{"compound": "2H-molybdenum disulfide", "system": "molybdenum vacancy (V_Mo)", "method": "DFT (r2SCAN)", "transition level above valence band (0/-1) [eV]": 0.05, "transition level above valence band (-1/-2) [eV]": 0.49}
{"compound": "ferroelectric orthorhombic hafnium oxide", "system": "complex of a silicon-for-hafnium substitution and an yttrium-for-hafnium substitution (Si_Hf–Y_Hf)", "method": "hybrid DFT (HSE06)", "remark": "the host may rearrange around Si_Hf–Y_Hf(+1)", "transition level above valence band (+1/0) [eV]": 0.66, "transition level below conduction band (+1/0) [eV]": 5.42}
{"compound": "wurtzite ZnO", "space_group": "P63mc", "system": "Cu on Zn's site", "method": "hybrid DFT (HSE06)", "transition level above valence band (+1/0) [eV]": 0.20, "transition level below conduction band (+1/0) [eV]": 2.33}
{"compound": "a-Si2N2O", "system": "interstitial chlorine atom (Cl_i), mean across sites", "method": "hybrid DFT (HSE06)", "remark": "this method failed its lab check in oxides; a learned potential made the glass", "transition level above valence band (+1/0) [eV]": 1.16, "transition level below conduction band (+1/0) [eV]": 3.52, "transition level above valence band (0/-1) [eV]": 0.95, "transition level below conduction band (0/-1) [eV]": 3.74, "transition level above valence band (+1/-1) [eV]": 1.05, "transition level below conduction band (+1/-1) [eV]": 3.63}
{"compound": "SrSeO3 (strontium selenite)", "space_group": "P21/m", "system": "oxygen interstitial (O_i)", "method": "hybrid DFT (HSE06)", "remark": "further charges may be stable", "transition level above valence band (+2/0) [eV]": 0.62, "transition level below conduction band (+2/0) [eV]": 4.53, "transition level above valence band (0/-1) [eV]": 2.46, "transition level below conduction band (0/-1) [eV]": 2.69, "transition level above valence band (-1/-2) [eV]": 3.21, "transition level below conduction band (-1/-2) [eV]": 1.94}
{"compound": "YZnAsO", "space_group": "P4/nmm", "system": "Y on Zn's site", "method": "hybrid DFT (HSE06)", "transition level above valence band (+1/-1) [eV]": 1.23, "transition level below conduction band (+1/-1) [eV]": 0.57, "transition level above valence band (-1/-2) [eV]": 1.67, "transition level below conduction band (-1/-2) [eV]": 0.12, "transition level above valence band (-2/-3) [eV]": 1.72, "transition level below conduction band (-2/-3) [eV]": 0.08}
{"compound": "alumotantite (aluminum tantalate)", "system": "tantalum interstitial (Ta_i)", "method": "DD-RSH-CAM", "remark": "further charges may be stable", "transition level above valence band (0/-1) [eV]": 4.88, "transition level below conduction band (0/-1) [eV]": 1.29}
{"compound": "amorphous ZrSiO4", "system": "interstitial N, mean over sites", "method": "hybrid DFT (HSE06)", "remark": "this method failed its lab check; a learned potential made the glass", "transition level above valence band (-2/-3) [eV]": 3.11, "transition level below conduction band (-2/-3) [eV]": 2.46, "transition level above valence band (+1/-1) [eV]": 2.68, "transition level below conduction band (+1/-1) [eV]": 2.89, "transition level above valence band (-1/-3) [eV]": 3.54, "transition level below conduction band (-1/-3) [eV]": 2.03}
{"compound": "BeS (beryllium sulfide)", "space_group": "R3m", "system": "beryllium interstitial (Be_i)", "method": "r2SCAN with HSE06 band edges", "remark": "further charges may be stable", "transition level above valence band (+2/+1) [eV]": 3.15, "transition level below conduction band (+2/+1) [eV]": 0.95, "transition level above valence band (+1/0) [eV]": 3.45, "transition level below conduction band (+1/0) [eV]": 0.65}
{"compound": "CaAlO(BO3)", "space_group": "Ccc2", "system": "Li on Ca's site", "method": "hybrid DFT (HSE06)", "remark": "further charges may be stable", "transition level above valence band (+1/0) [eV]": 1.16, "transition level below conduction band (+1/0) [eV]": 5.43, "transition level above valence band (0/-1) [eV]": 1.22, "transition level below conduction band (0/-1) [eV]": 5.37}
{"compound": "Y3Au3Sb4", "space_group": "I-43d", "system": "interstitial hydrogen atom (H_i)", "method": "hybrid DFT (HSE06)", "transition level above valence band (+1/0) [eV]": 0.97, "transition level below conduction band (+1/0) [eV]": 0.00}
{"compound": "AgZn2GaO4", "space_group": "I-42m", "system": "aluminum-for-zinc substitution (Al_Zn)", "method": "DD-RSH-CAM", "remark": "further charges may be stable", "transition level above valence band (+1/0) [eV]": 2.69, "transition level below conduction band (+1/0) [eV]": 0.03}
{"compound": "Mg2HgSe3", "space_group": "Cc", "system": "magnesium vacancy (V_Mg), 4a (0.0, 0.25, 0.5)", "method": "hybrid DFT (HSE06)", "transition level above valence band (+3/+2) [eV]": 0.00, "transition level below conduction band (+3/+2) [eV]": 2.20, "transition level above valence band (+2/0) [eV]": 0.90, "transition level below conduction band (+2/0) [eV]": 1.30, "transition level above valence band (0/-2) [eV]": 1.02, "transition level below conduction band (0/-2) [eV]": 1.18}
{"compound": "double perovskite strontium magnesium molybdate", "space_group": "I4/m", "system": "praseodymium-for-strontium substitution (Pr_Sr)", "method": "hybrid DFT (HSE06)", "remark": "further charges may be stable; 4f levels left out", "transition level above valence band (+1/0) [eV]": 3.17, "transition level below conduction band (+1/0) [eV]": 0.37}
{"compound": "zircon-type hafnium silicate", "system": "titanium-for-silicon substitution (Ti_Si)", "method": "hybrid DFT (HSE06)", "transition level above valence band (+2/0) [eV]": 0.08, "transition level below conduction band (+2/0) [eV]": 7.16, "transition level above valence band (0/-1) [eV]": 5.45, "transition level below conduction band (0/-1) [eV]": 1.78, "transition level above valence band (-1/-2) [eV]": 6.95, "transition level below conduction band (-1/-2) [eV]": 0.29}
{"compound": "HfSnSi2O7", "space_group": "C2", "system": "hafnium vacancy (V_Hf)", "method": "hybrid DFT (HSE06)", "transition level above valence band (-2/-4) [eV]": 2.04, "transition level below conduction band (-2/-4) [eV]": 2.12}
{"compound": "BaRh2Si9", "space_group": "C2/c", "system": "phosphorus-for-silicon substitution (P_Si), crystallographic site 4e, x/a = 0, y/b = 0.75, z/c = 0.25", "method": "r2SCAN with HSE06 band edges", "remark": "further charges may be stable", "transition level above valence band (+1/0) [eV]": 0.33, "transition level below conduction band (+1/0) [eV]": 0.01}
{"compound": "CuPt-ordered GaAs0.5P0.5", "system": "carbon-for-phosphorus substitution (C_P)", "method": "r2SCAN with HSE06 band edges", "transition level above valence band (0/-1) [eV]": 0.04, "transition level below conduction band (0/-1) [eV]": 1.81}
{"compound": "beta-strontium cyanamide", "system": "nitrogen interstitial (N_i)", "method": "DD-RSH-CAM", "transition level above valence band (+1/0) [eV]": 2.11, "transition level below conduction band (+1/0) [eV]": 3.86, "transition level above valence band (0/-1) [eV]": 3.40, "transition level below conduction band (0/-1) [eV]": 2.58, "transition level above valence band (-1/-2) [eV]": 4.88, "transition level below conduction band (-1/-2) [eV]": 1.10}
{"compound": "wurtzite aluminum nitride", "space_group": "P63mc", "system": "tungsten-for-aluminum substitution (W_Al)", "method": "hybrid DFT (HSE06)", "remark": "further charges may be stable", "transition level above valence band (+3/+2) [eV]": 1.58, "transition level below conduction band (+3/+2) [eV]": 4.02, "transition level above valence band (+2/+1) [eV]": 2.18, "transition level below conduction band (+2/+1) [eV]": 3.42, "transition level above valence band (+1/0) [eV]": 4.03, "transition level below conduction band (+1/0) [eV]": 1.57}
{"compound": "a-Al3NO3", "system": "interstitial sodium atom (Na_i), mean across sites", "method": "hybrid DFT (HSE06)", "remark": "this method failed its lab check in oxides; a learned potential made the glass; the carrier often lies away from the defect", "transition level above valence band (+1/0) [eV]": 4.41, "transition level below conduction band (+1/0) [eV]": 0.16}
{"compound": "Bi2ZnZrO6", "space_group": "R3", "system": "Cr on Zr's site", "method": "hybrid DFT (HSE06)", "transition level above valence band (+2/+1) [eV]": 0.89, "transition level below conduction band (+2/+1) [eV]": 3.36, "transition level above valence band (+1/0) [eV]": 1.05, "transition level below conduction band (+1/0) [eV]": 3.21, "transition level above valence band (0/-1) [eV]": 1.38, "transition level below conduction band (0/-1) [eV]": 2.88}
{"compound": "AgGaS2 (silver gallium sulfide)", "space_group": "Pna21", "system": "silver-on-gallium antisite defect (Ag_Ga)", "method": "DD-RSH-CAM", "remark": "further charges may be stable", "transition level above valence band (0/-1) [eV]": 0.88, "transition level below conduction band (0/-1) [eV]": 2.07, "transition level above valence band (-1/-2) [eV]": 1.53, "transition level below conduction band (-1/-2) [eV]": 1.41}
{"compound": "bixbyite yttrium oxide", "system": "complex of a hafnium-for-yttrium substitution and a nitrogen-for-oxygen substitution (Hf_Y–N_O)", "method": "PBE0", "transition level above valence band (+3/+1) [eV]": 1.81, "transition level above valence band (+1/0) [eV]": 2.44, "transition level above valence band (0/-1) [eV]": 5.83}